Simulation summary

r2SCAN meta-GGA run on tetragonal calcium zirconium antimonide CaZrSb (space group P4/nmm) finished: unit cell volume (6 atoms) = 160.7 Å³
r2SCAN+rVV10 run on rhombohedral lithium plutonium chloride Li3PuCl8 (space group R-3m) finished: volume of the conventional unit cell (hexagonal axes, 36 atoms) = 834.1 Å³
HSE06 hybrid DFT run on Cu2PbTe3 (space group Cm) finished: unit cell volume = 358.5 Å³, number of formula units Z = 2
r2SCAN meta-GGA run on rhombohedral thallium ruthenium oxide Tl4Ru6O19 (space group R3) finished: unit cell volume (hexagonal axes, 87 atoms) = 1168 Å³, volume per atom = 13.42 Å³
Hartree-Fock run on cubic barium chromium tantalum oxide Ba2CrTaO6 (space group Fm-3m) (remark: not the ground state) finished: unit cell volume (Z = 4) = 539.1 Å³, volume per atom = 13.48 Å³
r2SCAN+SOC run on trigonal GaAl5N3As3 (space group P3m1) finished: conventional cell volume (12 atoms) = 191.8 Å³
DFT (PBE) run on tetragonal strontium titanium tin oxide Sr2TiSnO6 (space group P4/m) finished: volume of the unit cell (Z = 1) = 130.1 Å³
r2SCAN meta-GGA run on SrAgZn2Ga (space group Imm2) finished: unit-cell volume = 210.1 Å³, number of atoms in the cell = 10, volume per atom = 21.01 Å³
DFT (PBEsol) run on SnC (space group Fm-3m) finished: unit cell volume = 106.8 Å³, number of formula units Z = 4
MACE-MPA-0+D3(BJ) (machine-learned potential) run on rhombohedral barium aluminum hafnium oxide BaAl2HfO6 (space group R-3) finished: volume of the unit cell (hexagonal axes, 30 atoms) = 434.0 Å³
PET-OMAD-S (machine-learned potential) run on anatase TiO2 finished: volume of the conventional unit cell (12 atoms) = 135.5 Å³
MACE-MPA-0 (machine-learned potential) run on Mn2IrPd (space group C2/m) finished: cell volume V (Z = 2) = 116.2 Å³